First-principles data

formula	symmetry	method	result
orthorhombic Na5MnI8	Cmmm, No. 65	r2SCAN+U+rVV10	conventional cell volume 988.4 Å³; number of formula units Z 2
InMoS2	R-3m	r2SCAN+rVV10	cell volume V (hexagonal axes, 24 atoms) 489.1 Å³
orthorhombic Mg2AgCl5	Cmcm, No. 63	PBEsol	volume of the unit cell (Z = 4) 719.0 Å³; volume per atom 22.47 Å³
orthorhombic ScHf3Ti2	Amm2, No. 38	r2SCAN+SOC	unit-cell volume (Z = 2) 249.8 Å³; volume per atom 20.82 Å³